DFT results

tetragonal NbIr(110) on cubic CdSe(100) | r²SCAN+rVV10 with HSE06 band edges (remark: this method failed a lab check: a barrier's change between two metals on one substrate) | electron Schottky barrier 0.445 eV | hole Schottky barrier 0.945 eV
rhombohedral B2 Ge1 O6 V1 (space group R-3) | r²SCAN+U shifted to the HSE06 gap | refractive index extrapolated to infinite wavelength 1.84 | electronic contribution to the dielectric constant 3.37 | real refractive index (589 nm) 1.86 | zero-frequency electronic birefringence Δn(0) 0.077 | optical anisotropy Δn (589 nm) 0.080 | Abbe number 43
Au8Zn3In2 (space group Cmmm) | r²SCAN | real permittivity ε′ at 633 nm -16 | imaginary dielectric function ε2(633 nm) 11
tetragonal tungsten oxytetrafluoride (space group I4), F_{i} | HSE06 | (+2/+1) double donor level above the valence band 1.61 eV | (+2/+1) double donor level below the conduction band 4.67 eV | (+1/0) donor level above the valence band 1.74 eV | (+1/0) donor level below the conduction band 4.54 eV | (0/−1) acceptor level above the valence band 3.30 eV | (0/−1) acceptor level below the conduction band 2.98 eV
Sr2Ir3Zn2 (space group C2/m) | r²SCAN | E_form -0.3 eV per atom
orthorhombic Mg2PuN3 (magnesium plutonium nitride) (space group Pnma) | r²SCAN | average Mg Bader charge 1.71 e | average Pu Bader charge 2.04 e | average N Bader charge -1.82 e
Sr2CoNpO6 (space group P21/c) | r²SCAN+U | Vzz(Sr) -4.15 ×10²¹ V/m² | asymmetry parameter η of the Sr EFG tensor 0.58 | magnitude of the Sr quadrupole coupling constant 30.6 MHz | highest NQR transition frequency for Sr 4.97 MHz | Vzz(Co) 9.86 ×10²¹ V/m² | asymmetry parameter η of the Co EFG tensor 0.15
orthorhombic B2 Ba1 O13 S3 (space group Pnma) | r²SCAN | highest phonon frequency ω_max 1380 1/cm | mean phonon frequency 576 1/cm | Debye characteristic temperature from the first moment of the phonon spectrum 1106 K | max. phononic bandgap width 35 1/cm | zero-point vibrational energy 107.2 meV per atom | heat capacity per unit mass at constant volume and 298 K 0.592 J/(g K)
tetragonal Ba4 Bi1 I1 Te2 (space group I4/mmm) | r²SCAN | E_form -1.9 eV per atom
monoclinic V2F9 (vanadium fluoride) (space group P21/c), (001)-oriented surface | HSE06, as a correction to r²SCAN+rVV10 | surface HSE06-calculated ionization energy (IE) 10.64 eV | E_vac − E_CBM (HSE06, most stable face) 6.61 eV
CsZn2(BO3)Cl2 (space group R32) | r²SCAN | Froehlich coupling parameter of the electron polaron 3.14 | polaron binding energy for electrons 108 meV | m*_pol (electron) 0.95 m₀ | Fröhlich polaron coupling constant for holes 7.87 | averaged LO-phonon energy ELO 33 meV
Ga0.875Al0.125N/Ga0.9375In0.0625N heterojunction, pseudomorphic on GaN(0001) | HSE06 with spin–orbit coupling | electron barrier from the first layer into the second layer -0.316 eV | calculated bandgap of the first layer 3.466 eV | calculated bandgap of the second layer 2.962 eV